Crystal; Symmetry; Functional; Remark; Result; observed
ErTmH2I4; #187; r2SCAN+rVV10; 4f levels left out; "energy above hull 0.0 meV/atom; density 6.83 g/cm³; formation energy with spin-orbit coupling -1.346 eV/atom"; -
rhodium tantalum oxide RhTaO4; #13; r²SCAN; -; "energy above hull 35 meV/atom; cohesive energy 6.29 eV/atom; density 8.73 g/cm³; formation energy with spin-orbit coupling -2.162 eV/atom"; -
Cs3NdTm2Se6; C2/m; r2SCAN+rVV10; 4f levels left out; "energy above hull 6 meV/atom; density 5.86 g/cm³"; -
francium chloride FrCl4; #14; r2SCAN+rVV10; -; "energy above hull 14 meV/atom; density 3.75 g/cm³; formation energy with spin-orbit coupling -1.074 eV/atom"; -
Sr6N3H2Br; #164; r²SCAN; -; "energy above hull 4 meV/atom; cohesive energy 3.61 eV/atom; density 4.21 g/cm³"; -
RuP4; C2/c; r²SCAN; -; "energy above hull 21 meV/atom; cohesive energy 4.48 eV/atom; density 4.69 g/cm³"; RuP4 (r (CdP4 type), P21/c): density 4.86 g/cm³ (298 K, X-ray density)
lithium thallium titanium bromide LiTl2TiBr6; #12; r2SCAN+U+rVV10; -; "energy above hull 0.0 meV/atom; density 5.57 g/cm³; formation energy with spin-orbit coupling -1.265 eV/atom"; -
LaCuNb2O7Br; P4/mmm; r²SCAN; -; "energy above hull 37 meV/atom; cohesive energy 6.13 eV/atom; density 5.43 g/cm³"; -
barium dysprosium cobalt oxide BaDy2CoO5; #71; r2SCAN+U; 4f levels left out; "energy above hull 12 meV/atom; density 8.05 g/cm³; net moment without 4f moments 0.00 μB per formula unit"; -
lithium magnesium uranium sulfide Li2MgUS4; #10; r²SCAN; -; "energy above hull 15 meV/atom; cohesive energy 4.44 eV/atom; density 4.32 g/cm³"; -
Li4VBr6F; Cm; r2SCAN+U+rVV10; -; "energy above hull 61 meV/atom; density 3.43 g/cm³"; -
lead cadmium uranium oxide Pb2CdUO6; #14; r²SCAN; -; "energy above hull 20 meV/atom; cohesive energy 5.01 eV/atom; density 9.28 g/cm³; formation energy with spin-orbit coupling -2.052 eV/atom"; -
CdAs2; I4122; r2SCAN+rVV10; -; "energy above hull 0.0 meV/atom; cohesive energy 2.62 eV/atom; density 5.83 g/cm³"; density 5.88 g/cm³ (tetragonal)
sodium iron palladium oxide Na3Fe2PdO6; #12; r2SCAN+U; -; "energy above hull 36 meV/atom; density 4.87 g/cm³"; -
lanthanum orthoantimonate (LaSbO4); #14; r²SCAN; -; "energy above hull 0.0 meV/atom; cohesive energy 5.55 eV/atom; density 6.06 g/cm³; formation energy with spin-orbit coupling -2.574 eV/atom"; -
cerium ruthenium bromide Ce6RuBr10; #2; r2SCAN+U; One compound that might be among its lowest competing phases, Ce3RuBr3 (structure by analogy, space group P2_1/m, with 14 atoms in its primitive cell), went uncalculated, so the energy above the hull may be too low; energy above hull 0.0 meV/atom; -